Simulation summary

La5YAu4Cd2 (space group I4mm, no. 107) was studied in MACE-MPA-0 (machine-learned potential), where its shear modulus (VRH average) equals 16.84 GPa, its Young's modulus (Voigt–Reuss–Hill average) equals 46.00 GPa, its second-order elastic constant C11 equals 85.97 GPa, its second-order elastic constant C12 equals 38.35 GPa, its second-order elastic constant C13 equals 48.15 GPa and its second-order elastic constant C33 equals 72.22 GPa.
FeCu2Zn (space group P4/mmm, no. 123) was studied in MACE-MPA-0 (machine-learned potential), where its shear modulus (VRH average) equals 38.91 GPa, its Young's modulus (Voigt–Reuss–Hill average) equals 105.0 GPa, its Γ-point frequency of the computational cell's topmost phonon branch equals 215.7 cm⁻¹, its VRH Poisson's ratio equals 0.350, its polycrystalline P-wave velocity equals 4.521 km s⁻¹ and its polycrystalline shear wave velocity equals 2.172 km s⁻¹.
CaPb3F8 (space group Pm-3m, no. 221) was studied in DFT-r2SCAN, where its shear modulus (VRH average) equals 28.54 GPa, its Young's modulus (Voigt–Reuss–Hill average) equals 76.58 GPa, its Γ-point frequency of the computational cell's topmost phonon branch equals 352.0 cm⁻¹, its ΔE_mix vs. Fm-3m CaF2 and Fm-3m PbF2 equals 12.80 meV per atom, its VRH Poisson's ratio equals 0.341 and its polycrystalline P-wave velocity equals 4.142 km s⁻¹.
Within DFT-PBEsol, Sc2GaN3 (space group P21/m, no. 11) is found to have a shear modulus (VRH average) of 117.7 GPa, a Young's modulus (Voigt–Reuss–Hill average) of 298.1 GPa, a VRH Poisson's ratio of 0.266, a polycrystalline P-wave velocity of 8.394 km s⁻¹ and a polycrystalline shear wave velocity of 4.738 km s⁻¹.
Within WC, Na3LuCl6 (space group R-3, no. 148) is found to have a shear modulus (VRH average) of 9.60 GPa, a Young's modulus (Voigt–Reuss–Hill average) of 24.97 GPa, a second-order elastic constant C11 of 30.88 GPa, a second-order elastic constant C12 of 14.62 GPa and a second-order elastic constant C13 of 15.37 GPa.
KRbNa2Se2 (space group P4mm, no. 99) was studied in PET-OMat-S+D3(BJ) (machine-learned potential), where its shear modulus (VRH average) equals 12.24 GPa, its Young's modulus (Voigt–Reuss–Hill average) equals 30.93 GPa, its second-order elastic constant C11 equals 41.18 GPa, its second-order elastic constant C12 equals 7.64 GPa, its second-order elastic constant C13 equals 15.64 GPa and its second-order elastic constant C33 equals 36.68 GPa.
Within PET-OMAD-S (machine-learned potential), Ru2IrAg (space group Pmmm, no. 47) is found to have a shear modulus (VRH average) of 118.7 GPa, a Young's modulus (Voigt–Reuss–Hill average) of 303.6 GPa, a VRH Poisson's ratio of 0.279, a polycrystalline P-wave velocity of 5.154 km s⁻¹, a polycrystalline shear wave velocity of 2.852 km s⁻¹ and a Debye temperature from elastic constants of 389.8 K.
Within MACE-MPA-0+D3(BJ) (machine-learned potential), ScLiSe2 (space group P-3m1) is found to have a shear modulus (VRH average) of 38.52 GPa, a Young's modulus (Voigt–Reuss–Hill average) of 92.82 GPa, a second-order elastic constant C11 of 111.1 GPa, a second-order elastic constant C12 of 32.92 GPa, a second-order elastic constant C13 of 18.09 GPa and a second-order elastic constant C33 of 112.1 GPa.
Cd2HgZnS4 (space group Cm, no. 8) was studied in PET-OMat-S (machine-learned potential), where its shear modulus (VRH average) equals 20.12 GPa, its Young's modulus (Voigt–Reuss–Hill average) equals 53.81 GPa, its VRH Poisson's ratio equals 0.337, its polycrystalline P-wave velocity equals 3.969 km s⁻¹, its polycrystalline shear wave velocity equals 1.968 km s⁻¹ and its Debye temperature from elastic constants equals 225.7 K.
Within EAM (force field), Ni5Pd3Ag2 (space group C2, no. 5) is found to have a shear modulus (VRH average) of 38.55 GPa, a Young's modulus (Voigt–Reuss–Hill average) of 106.0 GPa, a Γ-point frequency of the computational cell's topmost phonon branch of 240.6 cm⁻¹, a ΔE_mix vs. Immm Pd4Ag and Immm Ni4Ag of 36.82 meV per atom, a VRH Poisson's ratio of 0.375 and a polycrystalline P-wave velocity of 4.381 km s⁻¹.
Within Stillinger-Weber (force field), ordered ZnTe0.25Se0.75 (space group Cm, no. 8) is found to have a shear modulus (VRH average) of 11.36 GPa, a Young's modulus (Voigt–Reuss–Hill average) of 32.00 GPa, a Γ-point frequency of the computational cell's topmost phonon branch of 337.2 cm⁻¹, a ΔE_mix vs. I4/m ZnSe and I4/m ZnTe of 5.716 meV per atom, a VRH Poisson's ratio of 0.408 and a polycrystalline P-wave velocity of 4.230 km s⁻¹.
Y6C2N (space group C2/m, no. 12) was studied in SevenNet-l3i5 (machine-learned potential), where its shear modulus (VRH average) equals 30.18 GPa, its Young's modulus (Voigt–Reuss–Hill average) equals 79.58 GPa, its VRH Poisson's ratio equals 0.318, its polycrystalline P-wave velocity equals 4.914 km s⁻¹, its polycrystalline shear wave velocity equals 2.537 km s⁻¹ and its Debye temperature from elastic constants equals 299.6 K.
Sn6SiS8 (space group F-43m) was studied in rVV10, where its shear modulus (VRH average) equals 8.56 GPa, its Young's modulus (Voigt–Reuss–Hill average) equals 21.28 GPa, its second-order elastic constant C11 equals 21.81 GPa, its second-order elastic constant C12 equals 9.82 GPa, its second-order elastic constant C44 equals 10.86 GPa and its Γ-point frequency of the computational cell's topmost phonon branch equals 510.5 cm⁻¹.
Within MACE-MPA-0 (machine-learned potential), Gd4O4SeS (space group C2/m, no. 12) is found to have a shear modulus (VRH average) of 58.72 GPa, a Young's modulus (Voigt–Reuss–Hill average) of 149.6 GPa, a Γ-point frequency of the computational cell's topmost phonon branch of 462.0 cm⁻¹, a ΔE_mix vs. P-3m1 Gd2O2S and P-3m1 Gd2O2Se of 3.892 meV per atom, a VRH Poisson's ratio of 0.274 and a polycrystalline P-wave velocity of 5.013 km s⁻¹.
LiVOsPb (space group F-43m, no. 216) was studied in DFT-PBEsol, where its shear modulus (VRH average) equals 28.03 GPa, its Young's modulus (Voigt–Reuss–Hill average) equals 79.50 GPa, its second-order elastic constant C11 equals 203.9 GPa, its second-order elastic constant C12 equals 140.4 GPa and its second-order elastic constant C44 equals 25.81 GPa.
Within MACE-MPA-0 (machine-learned potential), VAu (space group P4/mmm, no. 123) is found to have a shear modulus (VRH average) of 67.28 GPa, a Young's modulus (Voigt–Reuss–Hill average) of 176.9 GPa, a second-order elastic constant C11 of 249.2 GPa, a second-order elastic constant C12 of 90.04 GPa, a second-order elastic constant C13 of 128.3 GPa and a second-order elastic constant C33 of 243.9 GPa.
Within PET-OMat-S (machine-learned potential), BaCaZnSb2 (space group Cmc21, no. 36) is found to have a shear modulus (VRH average) of 21.01 GPa, a Young's modulus (Voigt–Reuss–Hill average) of 52.20 GPa, a VRH Poisson's ratio of 0.242, a polycrystalline P-wave velocity of 3.506 km s⁻¹, a polycrystalline shear wave velocity of 2.046 km s⁻¹ and a Debye temperature from elastic constants of 212.4 K.
Within SOGGA11, InAl3AsSb3 (space group Pmm2) is found to have a shear modulus (VRH average) of 18.29 GPa, a Young's modulus (Voigt–Reuss–Hill average) of 49.45 GPa, a VRH Poisson's ratio of 0.352, a Vickers hardness HV from an empirical formula of 2.761 GPa and a polycrystalline P-wave velocity of 4.197 km s⁻¹.
Within PET-MAD-S 1.6 (machine-learned potential), Ir7Sn (space group Fm-3m, no. 225) is found to have a shear modulus (VRH average) of 158.4 GPa, a Young's modulus (Voigt–Reuss–Hill average) of 399.9 GPa, a second-order elastic constant C11 of 441.7 GPa, a second-order elastic constant C12 of 199.9 GPa, a second-order elastic constant C44 of 189.8 GPa and a VRH Poisson's ratio of 0.262.
cubic perovskite CsMgCl3 (space group Pm-3m) was studied in BEEF-vdW, where its shear modulus (VRH average) equals 18.54 GPa, its Young's modulus (Voigt–Reuss–Hill average) equals 45.80 GPa, its second-order elastic constant C11 equals 48.86 GPa, its second-order elastic constant C12 equals 18.83 GPa and its second-order elastic constant C44 equals 21.34 GPa.
ZnGa3Ge4 (space group Imm2, no. 44) was studied in PET-OMAD-S (machine-learned potential) (remark: doubtful: it relaxed to a cell whose proportions differ from the given one's by over 8%), where its shear modulus (VRH average) equals 5.70 GPa, its Young's modulus (Voigt–Reuss–Hill average) equals 16.59 GPa, its VRH Poisson's ratio equals 0.455, its polycrystalline P-wave velocity equals 3.244 km s⁻¹, its polycrystalline shear wave velocity equals 0.935 km s⁻¹ and its Debye temperature from elastic constants equals 121.2 K.
Mg2Zn3SSe4 (space group Cm, no. 8) was studied in CAM-B3LYP, where its shear modulus (VRH average) equals 27.51 GPa, its Young's modulus (Voigt–Reuss–Hill average) equals 71.70 GPa, its VRH Poisson's ratio equals 0.303, its polycrystalline P-wave velocity equals 4.840 km s⁻¹, its polycrystalline shear wave velocity equals 2.572 km s⁻¹ and its Debye temperature from elastic constants equals 298.0 K.
ordered Sc0.5In0.5N (space group P3m1, no. 156) was studied in DFT-PBEsol, where its shear modulus (VRH average) equals 46.79 GPa, its Young's modulus (Voigt–Reuss–Hill average) equals 126.2 GPa, its second-order elastic constant C11 equals 224.6 GPa, its second-order elastic constant C12 equals 124.3 GPa and its second-order elastic constant C13 equals 106.9 GPa.
Within PET-OMAD-S (machine-learned potential), AgRhSnS4 (space group Imma, no. 74) is found to have a shear modulus (VRH average) of 30.59 GPa, a Young's modulus (Voigt–Reuss–Hill average) of 82.16 GPa, a VRH Poisson's ratio of 0.343, a polycrystalline P-wave velocity of 4.824 km s⁻¹, a polycrystalline shear wave velocity of 2.360 km s⁻¹ and a Debye temperature from elastic constants of 291.9 K.
Within PET-OMAD-S (machine-learned potential), MgAl2Se4 (space group P-42m, no. 111) is found to have a shear modulus (VRH average) of 19.39 GPa, a Young's modulus (Voigt–Reuss–Hill average) of 50.17 GPa, a second-order elastic constant C11 of 61.70 GPa, a second-order elastic constant C12 of 44.23 GPa, a second-order elastic constant C13 of 26.45 GPa and a second-order elastic constant C33 of 53.21 GPa.
Within PET-OMat-S+D3(BJ) (machine-learned potential), Cd4AsSe2I (space group I-42m, no. 121) is found to have a shear modulus (VRH average) of 11.08 GPa, a Young's modulus (Voigt–Reuss–Hill average) of 30.43 GPa, a second-order elastic constant C11 of 47.32 GPa, a second-order elastic constant C12 of 35.79 GPa, a second-order elastic constant C13 of 35.21 GPa and a second-order elastic constant C33 of 52.25 GPa.
ScAlF6 (space group R-3) was studied in PET-MAD-S 1.6 (machine-learned potential), where its shear modulus (VRH average) equals 37.25 GPa, its Young's modulus (Voigt–Reuss–Hill average) equals 74.96 GPa, its Γ-point frequency of the computational cell's topmost phonon branch equals 663.0 cm⁻¹, its ΔE_mix vs. R-3c AlF3 and R-3c ScF3 equals -1.279 meV per atom, its VRH Poisson's ratio equals 0.006 and its polycrystalline P-wave velocity equals 5.063 km s⁻¹.
VIr2Al8 (space group Immm) was studied in MACE-MPA-0 (machine-learned potential), where its shear modulus (VRH average) equals 87.46 GPa, its Young's modulus (Voigt–Reuss–Hill average) equals 219.8 GPa, its VRH Poisson's ratio equals 0.257, its polycrystalline P-wave velocity equals 6.362 km s⁻¹, its polycrystalline shear wave velocity equals 3.639 km s⁻¹ and its Debye temperature from elastic constants equals 489.4 K.
In2AlP2As (space group P-3m1) was studied in PET-MAD-S 1.6 (machine-learned potential), where its shear modulus (VRH average) equals 43.50 GPa, its Young's modulus (Voigt–Reuss–Hill average) equals 110.8 GPa, its second-order elastic constant C11 equals 139.3 GPa, its second-order elastic constant C12 equals 54.74 GPa, its second-order elastic constant C13 equals 54.09 GPa and its second-order elastic constant C33 equals 130.0 GPa.
Within MACE-MPA-0 (machine-learned potential), Ag2HgSiTe4 (space group Pmn21, no. 31) is found to have a shear modulus (VRH average) of 11.70 GPa, a Young's modulus (Voigt–Reuss–Hill average) of 31.54 GPa, a VRH Poisson's ratio of 0.348, a polycrystalline P-wave velocity of 2.880 km s⁻¹, a polycrystalline shear wave velocity of 1.392 km s⁻¹ and a Debye temperature from elastic constants of 145.5 K.
AgTaWMo (space group Cmm2, no. 35) was studied in PET-OMat-S (machine-learned potential), where its shear modulus (VRH average) equals 43.05 GPa, its Young's modulus (Voigt–Reuss–Hill average) equals 120.0 GPa, its VRH Poisson's ratio equals 0.394, its polycrystalline P-wave velocity equals 4.195 km s⁻¹, its polycrystalline shear wave velocity equals 1.753 km s⁻¹ and its Debye temperature from elastic constants equals 230.3 K.
Within PET-OMAD-S (machine-learned potential), W2Al2S5O3 (space group P1) is found to have a shear modulus (VRH average) of 56.21 GPa, a Young's modulus (Voigt–Reuss–Hill average) of 146.3 GPa, a Γ-point frequency of the computational cell's topmost phonon branch of 808.9 cm⁻¹, a ΔE_mix vs. P21/c WAlO4 and P21/c WAlS4 of 74.97 meV per atom, a VRH Poisson's ratio of 0.301 and a polycrystalline P-wave velocity of 5.920 km s⁻¹.